DFT results

Y3PdCu3 in Imm2 was studied in r²SCAN, where its imaginary part of the interband dielectric function at 3 eV equals 9.6 and its imaginary part of the interband dielectric function at 5 eV equals 5.4.
ZrBi2 in C2/m was studied in r2SCAN+rVV10, where its imaginary part of the interband dielectric function at 0.5 eV equals 70, its imaginary part of the interband dielectric function at 0.75 eV equals 54, its imaginary part of the interband dielectric function at 1 eV equals 34, its imaginary part of the interband dielectric function at 1.25 eV equals 27, its imaginary part of the interband dielectric function at 1.5 eV equals 22 and its imaginary part of the interband dielectric function at 2 eV equals 19.
Within r²SCAN, NaCuSe3 in C2/c is found to have an imaginary part of the interband dielectric function at 3 eV of 4.9 and an imaginary part of the interband dielectric function at 5 eV of 3.9.
CoGa2 in Fddd was studied in r²SCAN, where its imaginary part of the interband dielectric function at 0.5 eV equals 72, its imaginary part of the interband dielectric function at 0.75 eV equals 38, its imaginary part of the interband dielectric function at 1 eV equals 21, its imaginary part of the interband dielectric function at 1.25 eV equals 19, its imaginary part of the interband dielectric function at 1.5 eV equals 15 and its imaginary part of the interband dielectric function at 2 eV equals 11.
Rh4In3Al in P4/mmm was studied in r²SCAN, where its imaginary part of the interband dielectric function at 0.5 eV equals 25, its imaginary part of the interband dielectric function at 0.75 eV equals 35, its imaginary part of the interband dielectric function at 1 eV equals 24, its imaginary part of the interband dielectric function at 1.25 eV equals 20, its imaginary part of the interband dielectric function at 1.5 eV equals 18 and its imaginary part of the interband dielectric function at 2 eV equals 14.
Mg2Rh9Zn in P4/mmm was studied in r²SCAN, where its imaginary part of the interband dielectric function at 0.5 eV equals 112, its imaginary part of the interband dielectric function at 0.75 eV equals 76, its imaginary part of the interband dielectric function at 1 eV equals 67, its imaginary part of the interband dielectric function at 1.25 eV equals 70, its imaginary part of the interband dielectric function at 1.5 eV equals 52 and its imaginary part of the interband dielectric function at 2 eV equals 21.
Zr2V3Ru in R-3m was studied in r²SCAN, where its imaginary part of the interband dielectric function at 0.5 eV equals 71, its imaginary part of the interband dielectric function at 0.75 eV equals 59, its imaginary part of the interband dielectric function at 1 eV equals 41, its imaginary part of the interband dielectric function at 1.25 eV equals 45, its imaginary part of the interband dielectric function at 1.5 eV equals 49 and its imaginary part of the interband dielectric function at 2 eV equals 33.
Within r²SCAN, ZrAuAl2 in Cmcm is found to have an imaginary part of the interband dielectric function at 0.5 eV of 38, an imaginary part of the interband dielectric function at 0.75 eV of 34, an imaginary part of the interband dielectric function at 1 eV of 29, an imaginary part of the interband dielectric function at 1.25 eV of 24, an imaginary part of the interband dielectric function at 1.5 eV of 28 and an imaginary part of the interband dielectric function at 2 eV of 20.
Hf3RhPd2Al3 in P-62m was studied in r²SCAN, where its imaginary part of the interband dielectric function at 0.5 eV equals 23, its imaginary part of the interband dielectric function at 0.75 eV equals 43, its imaginary part of the interband dielectric function at 1 eV equals 20, its imaginary part of the interband dielectric function at 1.25 eV equals 18, its imaginary part of the interband dielectric function at 1.5 eV equals 22 and its imaginary part of the interband dielectric function at 2 eV equals 30.
W2MoAl in P42/mmc was studied in r²SCAN, where its imaginary part of the interband dielectric function at 0.5 eV equals 39, its imaginary part of the interband dielectric function at 0.75 eV equals 49, its imaginary part of the interband dielectric function at 1 eV equals 36, its imaginary part of the interband dielectric function at 1.25 eV equals 40, its imaginary part of the interband dielectric function at 1.5 eV equals 37 and its imaginary part of the interband dielectric function at 2 eV equals 30.
Mg8GaSn2 in C2/m was studied in r²SCAN, where its imaginary part of the interband dielectric function at 0.5 eV equals 65, its imaginary part of the interband dielectric function at 0.75 eV equals 32, its imaginary part of the interband dielectric function at 1 eV equals 32, its imaginary part of the interband dielectric function at 1.25 eV equals 39, its imaginary part of the interband dielectric function at 1.5 eV equals 41 and its imaginary part of the interband dielectric function at 2 eV equals 31.
LuZrSb in I4/mmm was studied in r²SCAN, where its imaginary part of the interband dielectric function at 3 eV equals 13 and its imaginary part of the interband dielectric function at 5 eV equals 11.
Within r²SCAN, Lu3Ni7B2 in P63/mmc is found to have an imaginary part of the interband dielectric function at 3 eV of 12 and an imaginary part of the interband dielectric function at 5 eV of 7.5.
HfZr4Ag in P4/mmm was studied in r²SCAN, where its imaginary part of the interband dielectric function at 3 eV equals 14 and its imaginary part of the interband dielectric function at 5 eV equals 7.1.
Y3NiCu3 in C2/m was studied in r²SCAN, where its imaginary part of the interband dielectric function at 0.5 eV equals 82, its imaginary part of the interband dielectric function at 0.75 eV equals 49, its imaginary part of the interband dielectric function at 1 eV equals 37, its imaginary part of the interband dielectric function at 1.25 eV equals 27, its imaginary part of the interband dielectric function at 1.5 eV equals 25 and its imaginary part of the interband dielectric function at 2 eV equals 15.
Within r²SCAN, DyMgPd in P-62m is found to have an imaginary part of the interband dielectric function at 0.5 eV of 95, an imaginary part of the interband dielectric function at 0.75 eV of 68, an imaginary part of the interband dielectric function at 1 eV of 39, an imaginary part of the interband dielectric function at 1.25 eV of 21, an imaginary part of the interband dielectric function at 1.5 eV of 18 and an imaginary part of the interband dielectric function at 2 eV of 14.
Ba3Pt4Ge4 in Immm was studied in r²SCAN, where its imaginary part of the interband dielectric function at 3 eV equals 7.3 and its imaginary part of the interband dielectric function at 5 eV equals 6.9.
Sr3Al4Si2 in C2/m was studied in r²SCAN, where its imaginary part of the interband dielectric function at 3 eV equals 14 and its imaginary part of the interband dielectric function at 5 eV equals 5.4.
Within r²SCAN, Mg3IrAg2 in Cmmm is found to have an imaginary part of the interband dielectric function at 3 eV of 10 and an imaginary part of the interband dielectric function at 5 eV of 3.1.
Y2Pd5Au in I4/mmm was studied in r²SCAN, where its imaginary part of the interband dielectric function at 0.5 eV equals 9.4, its imaginary part of the interband dielectric function at 0.75 eV equals 4.4, its imaginary part of the interband dielectric function at 1 eV equals 3.1, its imaginary part of the interband dielectric function at 1.25 eV equals 4.2, its imaginary part of the interband dielectric function at 1.5 eV equals 17 and its imaginary part of the interband dielectric function at 2 eV equals 26.
Within r2SCAN+rVV10, La4SbAs2P in P2/m is found to have an imaginary part of the interband dielectric function at 3 eV of 9.4 and an imaginary part of the interband dielectric function at 5 eV of 7.8.
Within r2SCAN+rVV10, NiAu3Bi8 in R-3 is found to have an imaginary part of the interband dielectric function at 0.5 eV of 67, an imaginary part of the interband dielectric function at 0.75 eV of 60, an imaginary part of the interband dielectric function at 1 eV of 64, an imaginary part of the interband dielectric function at 1.25 eV of 50, an imaginary part of the interband dielectric function at 1.5 eV of 44 and an imaginary part of the interband dielectric function at 2 eV of 30.
Fe4Ni5 in I4/mmm was studied in r²SCAN, where its imaginary part of the interband dielectric function at 3 eV equals 15 and its imaginary part of the interband dielectric function at 5 eV equals 5.1.
Ni2S in C2/c was studied in r²SCAN, where its imaginary part of the interband dielectric function at 0.5 eV equals 40, its imaginary part of the interband dielectric function at 0.75 eV equals 40, its imaginary part of the interband dielectric function at 1 eV equals 33, its imaginary part of the interband dielectric function at 1.25 eV equals 29, its imaginary part of the interband dielectric function at 1.5 eV equals 22 and its imaginary part of the interband dielectric function at 2 eV equals 17.
Within r²SCAN, CaPdAs in Pnma is found to have an imaginary part of the interband dielectric function at 0.5 eV of 30, an imaginary part of the interband dielectric function at 0.75 eV of 26, an imaginary part of the interband dielectric function at 1 eV of 17, an imaginary part of the interband dielectric function at 1.25 eV of 7.5, an imaginary part of the interband dielectric function at 1.5 eV of 4.7 and an imaginary part of the interband dielectric function at 2 eV of 3.1.
BaAuZn2 in Cmcm was studied in r²SCAN, where its imaginary part of the interband dielectric function at 0.5 eV equals 58, its imaginary part of the interband dielectric function at 0.75 eV equals 51, its imaginary part of the interband dielectric function at 1 eV equals 33, its imaginary part of the interband dielectric function at 1.25 eV equals 24, its imaginary part of the interband dielectric function at 1.5 eV equals 23 and its imaginary part of the interband dielectric function at 2 eV equals 14.
NiAs-type TiSe was studied in r²SCAN, where its imaginary part of the interband dielectric function at 3 eV equals 6.6 and its imaginary part of the interband dielectric function at 5 eV equals 6.3.
Within r²SCAN, Ir3ZnIn2 in P4/mmm is found to have an imaginary part of the interband dielectric function at 3 eV of 13 and an imaginary part of the interband dielectric function at 5 eV of 5.4.
Mg2Al in Cmcm was studied in r²SCAN, where its imaginary part of the interband dielectric function at 3 eV equals 4.6 and its imaginary part of the interband dielectric function at 5 eV equals 0.88.
Mn2FeGa in Fm-3m was studied in r²SCAN, where its imaginary part of the interband dielectric function at 3 eV equals 15 and its imaginary part of the interband dielectric function at 5 eV equals 7.4.
Within r²SCAN, La4AuAl3 in P4/mmm is found to have an imaginary part of the interband dielectric function at 0.5 eV of 42, an imaginary part of the interband dielectric function at 0.75 eV of 38, an imaginary part of the interband dielectric function at 1 eV of 36, an imaginary part of the interband dielectric function at 1.25 eV of 36, an imaginary part of the interband dielectric function at 1.5 eV of 33 and an imaginary part of the interband dielectric function at 2 eV of 23.
Ba2Pt4AgBi3 in P-4m2 was studied in r2SCAN+rVV10, where its imaginary part of the interband dielectric function at 3 eV equals 9.9 and its imaginary part of the interband dielectric function at 5 eV equals 7.3.